| Crystal | Space group | System | Method | Resistivity from phonons at 300 K (in the basal plane) [μΩ cm] | Resistivity from phonons at 300 K (along c) [μΩ cm] | Electron-phonon coupling constant λ | Electrons' mean free path at 300 K [nm] |
|---|---|---|---|---|---|---|---|
| Mg3Y | I4/mmm | - | GGA-PBEsol | 33.41 | 23.20 | 0.334 | 7.140 |
| PtRhAl2 | I-4m2 | on the lattice of PtNiAl2 | GGA-PBEsol | 14.01 | 17.95 | 0.445 | 7.635 |